First-principles data

| crystal | symmetry | functional | total spin moment [μB/formula unit] |
|---|---|---|---|
| MoNCl₃ | P1̄, no. 2 | r2SCAN+D4 | 0.00 |